DFT results

CaPtAu2Ga4 (R-3m) by r²SCAN -> energy above the hull (EAH) 117 meV per atom, cohesive energy per atom 3.74 eV atom⁻¹, D(EF) 0.36 per eV per atom, unrenormalised electronic heat capacity coefficient 6.72 mJ/(mol K²), crystal density 9.57 g cm⁻³, ΔHf (incl. SOC) -0.495 eV atom⁻¹
CaZnSi2N4 (I-4) by r²SCAN -> lattice vibrational entropy at 50 K 5.6 J/(mol K), lattice vibrational entropy at 100 K 25.6 J/(mol K), lattice vibrational entropy at 200 K 72.8 J/(mol K), lattice vibrational entropy at 298 K 117.6 J/(mol K), lattice vibrational entropy at 600 K 225.6 J/(mol K), lattice vibrational entropy at 1000 K 319.2 J/(mol K)
Mg5Pt4Ge (P4/mmm) by r²SCAN -> energy above the hull (EAH) 77 meV per atom, cohesive energy per atom 4.23 eV atom⁻¹, D(EF) 0.30 per eV per atom, unrenormalised electronic heat capacity coefficient 7.1 mJ/(mol K²), crystal density 10.09 g cm⁻³, ΔHf (incl. SOC) -0.684 eV atom⁻¹
SrAl5 (P6/mmm) by r²SCAN -> energy above the hull (EAH) 63 meV per atom, cohesive energy per atom 3.45 eV atom⁻¹, D(EF) 0.40 per eV per atom, unrenormalised electronic heat capacity coefficient 5.58 mJ/(mol K²), crystal density 2.98 g cm⁻³
Ti4Pt5Al (P4/mmm) by PBEsol+DMFT -> Sommerfeld constant 24.89 mJ/(mol K²)
Mg2IrAu (Fm-3m) by r²SCAN -> energy above the hull (EAH) 56 meV per atom, cohesive energy per atom 3.94 eV atom⁻¹, D(EF) 0.36 per eV per atom, unrenormalised electronic heat capacity coefficient 3.40 mJ/(mol K²), crystal density 11.5 g cm⁻³, ΔHf (incl. SOC) -0.446 eV atom⁻¹
RaPbO3 (Pm-3m), temperature: 300 by self-consistent phonons (a learned potential corrected by r2SCAN, on DFT's structure as the potential relaxed it when warm) -> SCPH vibrational entropy S_vib at 300 K (r2SCAN-corrected potential) 155.5 J/(mol K), SCPH stabilisation temperature with a machine-learned force field corrected to the r2SCAN level 0.0 K, anharmonicity score at 300 K for classical nuclei from SCPH with an r²SCAN-corrected ML potential 0.27
BaAg2Al (R-3m) by r²SCAN -> energy above the hull (EAH) 43 meV per atom, cohesive energy per atom 3.10 eV atom⁻¹, D(EF) 0.50 per eV per atom, unrenormalised electronic heat capacity coefficient 4.72 mJ/(mol K²), crystal density 5.87 g cm⁻³
CoNi14Ru (Amm2) by r²SCAN -> energy above the hull (EAH) 48 meV per atom, cohesive energy per atom 4.72 eV atom⁻¹, D(EF) 1.06 per eV per atom, unrenormalised electronic heat capacity coefficient 40.2 mJ/(mol K²), crystal density 9.42 g cm⁻³
V3Mn2Rh (P4/mmm) by r²SCAN -> energy above the hull (EAH) 60 meV per atom, cohesive energy per atom 4.57 eV atom⁻¹, D(EF) 0.62 per eV per atom, unrenormalised electronic heat capacity coefficient 8.76 mJ/(mol K²), crystal density 7.49 g cm⁻³
ScCoGeC (Pmc21) by PBEsol+DMFT -> Sommerfeld constant 6.024 mJ/(mol K²)
KZnAs (P-6m2) by r2SCAN+rVV10 -> lattice vibrational entropy at 50 K 15.3 J/(mol K), lattice vibrational entropy at 100 K 44.7 J/(mol K), lattice vibrational entropy at 200 K 87.9 J/(mol K), lattice vibrational entropy at 298 K 115.8 J/(mol K), lattice vibrational entropy at 600 K 167.1 J/(mol K), lattice vibrational entropy at 1000 K 204.9 J/(mol K)
Co2VO6 (P-31m), double counting: following, bands: pbesol, kelvin: 600 by PBEsol+DMFT at 600 K (remark: with its metals' d counts shifted unequally) -> electronic heat capacity coefficient by DMFT 41.4 mJ/(mol K²)
Ti2Ta2Pt (I4/mmm) by r²SCAN -> energy above the hull (EAH) 65 meV per atom, cohesive energy per atom 6.65 eV atom⁻¹, D(EF) 0.81 per eV per atom, unrenormalised electronic heat capacity coefficient 9.55 mJ/(mol K²), crystal density 12.99 g cm⁻³, ΔHf (incl. SOC) -0.455 eV atom⁻¹
CoFe3N4 (Pc) by PBEsol+DMFT -> Sommerfeld constant 14.336 mJ/(mol K²)
YRhSb2 (P4/nmm) by r²SCAN -> energy above the hull (EAH) 100 meV per atom, cohesive energy per atom 4.53 eV atom⁻¹, D(EF) 0.54 per eV per atom, unrenormalised electronic heat capacity coefficient 5.04 mJ/(mol K²), crystal density 7.85 g cm⁻³, ΔHf (incl. SOC) -0.861 eV atom⁻¹